Calculated properties

formula & symmetry & system & theory & remark & formation energy E$_{f}$ [eV] \\
\hline
monoclinic Ti$_{8}$Mo$_{2}$Ir & C2/m, monoclinic & neutral iridium vacancy, iridium-rich environment & DFT-r2SCAN & - & 4.96 \\
tetragonal MoPtNi$_{2}$ & I4/mmm, tetragonal & neutral platinum vacancy, 32-atom supercell, referenced to the pure elements & DFT-HSE06 & doubtful: it includes the strain energy of another functional's geometry & 2.63 \\
tetragonal Pd$_{2}$AuZn$_{3}$ & P4/mmm, tetragonal & neutral antisite palladium on the gold sublattice, 24-atom supercell, referenced to the pure elements & PET-OMAD-S (machine-learned potential) & - & -0.75 \\
monoclinic CdZn$_{5}$S$_{5}$Se & Cm, monoclinic & neutral sulfur vacancy (site 4 of 5), 36-atom supercell, referenced to the pure elements & DFT-PBEsol & doubtful: it relaxed to a cell whose proportions differ from the given one's by over 8% & 3.68 \\
ZrNb2C2 & R-3m & neutral C vacancy, C-rich & DFT-r2SCAN & - & 2.60 \\
MgAgF4 & P21/c & neutral Mg-on-Ag antisite, 24-atom cell, from the pure elements & DFT (LDA) & doubtful: it includes the strain energy of another functional's geometry & -7.09 \\
tetragonal Y$_{2}$Zn$_{4}$GaAl$_{3}$ & P$\bar{4}$m2, tetragonal & neutral yttrium interstitial, 30-atom supercell, referenced to the pure elements & DFT-r2SCAN & - & 3.88 \\
tetragonal ScTi$_{2}$Al$_{4}$ & I4/mmm, tetragonal & neutral titanium vacancy, 28-atom supercell, referenced to the pure elements & DFT-PBEsol & - & 2.42 \\
monoclinic ordered CdS$_{0.25}$Se$_{0.75}$ & C2/m, monoclinic & neutral interstitial hydrogen, 32-atom supercell, referenced to the pure elements & r²SCAN+D3(BJ)-ATM & doubtful: it includes the strain energy of another functional's geometry & 0.72 \\
tetragonal MoRh$_{2}$Co & I4/mmm, tetragonal & neutral rhodium vacancy, 32-atom supercell, referenced to the pure elements & DFT-PBEsol & - & 2.85 \\
Ca2NiCoN2 & P42/mnm & neutral N vacancy, N-rich & DFT-r2SCAN & - & 3.59 \\
trigonal Pd$_{2}$AuSe$_{3}$ & P$\bar{3}$m1, trigonal & neutral gold vacancy, 36-atom supercell, referenced to the pure elements & DFT-HSE06 & doubtful: it includes the strain energy of another functional's geometry & 0.20 \\
rhombohedral Bi$_{3}$SbS$_{6}$ & R$\bar{3}$m, rhombohedral & neutral antimony vacancy, antimony-rich environment & r²SCAN+rVV10 & - & 2.26 \\
cubic MgTiCu$_{4}$ & F$\bar{4}$3m, cubic & neutral magnesium vacancy, 24-atom supercell, referenced to the pure elements & MACE-MPA-0 (machine-learned potential) & - & 1.82 \\
cubic HfCo$_{5}$ & F$\bar{4}$3m, cubic & neutral antisite cobalt on the hafnium sublattice, 24-atom cell, Co-rich growth conditions & DFT (LDA) & doubtful: it includes the strain energy of another functional's geometry & 2.62 \\
monoclinic Ca$_{2}$Au$_{3}$Sn$_{2}$ & C2/m, monoclinic & neutral antisite calcium on the gold sublattice (3-fold site), 42-atom supercell, referenced to the pure elements & GAM & doubtful: it includes the strain energy of another functional's geometry & 1.51 \\
tetragonal Sc$_{3}$Ru$_{2}$Ir & P4/mmm, tetragonal & neutral antisite iridium on the scandium sublattice (next to 8 Ru), 24-atom supercell, referenced to the pure elements & PET-OMat-S (machine-learned potential) & - & 1.17 \\
orthorhombic Sc$_{7}$As$_{2}$Te$_{2}$ & Imm2, orthorhombic & neutral tellurium vacancy (8-fold site), 33-atom supercell, referenced to the pure elements & BEEF-vdW & doubtful: it includes the strain energy of another functional's geometry & 3.45 \\
orthorhombic Zr$_{4}$GaC$_{2}$ & Cmcm, orthorhombic & neutral antisite zirconium on the gallium sublattice, 42-atom supercell, referenced to the pure elements & r²SCAN-L & doubtful: it includes the strain energy of another functional's geometry & 3.31 \\
Lu3AlO6 & R-3 & neutral Al vacancy (site 2 of 2), 40-atom cell, from the pure elements & SOGGA & doubtful: it includes the strain energy of another functional's geometry & 11.95 \\
monoclinic K$_{4}$AgAuP$_{2}$ & C2/m, monoclinic & neutral antisite phosphorus on the silver sublattice, 32-atom supercell, referenced to the pure elements & r²SCAN+D3(BJ) & doubtful: it includes the strain energy of another functional's geometry & 0.73 \\
Al4PAsSb2 & Amm2 & neutral Al-on-Sb antisite, 48-atom cell, from the pure elements & PET-OMat-S (machine-learned potential) & - & 2.18 \\
orthorhombic ordered Mg$_{0.75}$Cd$_{0.25}$F$_{2}$ & Cmmm, orthorhombic & neutral fluorine vacancy (next to 3 Mg), 24-atom supercell, referenced to the pure elements & DFT-r2SCAN & doubtful: it includes the strain energy of another functional's geometry & 7.11 \\
spinel ZnGa2O4 & Fd-3m & neutral Zn vacancy, Zn-rich & DFT-r2SCAN & - & 7.44 \\
monoclinic Mg$_{3}$InAlN$_{4}$ & Cc, monoclinic & neutral nitrogen vacancy (next to 2 Al and 3 Mg), 36-atom supercell, referenced to the pure elements & DFT-HSE06 & doubtful: it includes the strain energy of another functional's geometry & 4.70 \\
monoclinic PtPdS$_{4}$ & P2$_{1}$/c, monoclinic & neutral sulfur vacancy (next to 2 Pt and 1 S), 24-atom supercell, referenced to the pure elements & r²SCAN+rVV10 & - & 3.15 \\
orthorhombic Ga$_{8}$P$_{3}$As$_{3}$Sb$_{2}$ & Amm2, orthorhombic & neutral gallium vacancy (next to 4 P), 32-atom supercell, referenced to the pure elements & DFT-r2SCAN & doubtful & 3.98 \\
rhombohedral Y$_{4}$Zn$_{3}$In & R$\bar{3}$m, rhombohedral & neutral interstitial helium, 32-atom supercell, referenced to the pure elements & SOGGA & doubtful: it includes the strain energy of another functional's geometry & 1.75 \\
BaCu3O4 & Cmmm & neutral O vacancy, O-rich & DFT-r2SCAN & - & 2.73 \\
vanadium aluminum carbide MAX phase & - & neutral vanadium vacancy, vanadium-rich environment & DFT-r2SCAN & - & 3.67 \\
tetragonal dichromium boride & I4/mcm, tetragonal & neutral boron vacancy, boron-rich environment & DFT-r2SCAN & - & 2.67 \\
Ca6InO8 & Fm-3m & neutral B interstitial, 30-atom cell, from the pure elements & DFT-HSE06 & doubtful: it includes the strain energy of another functional's geometry & -6.20 \\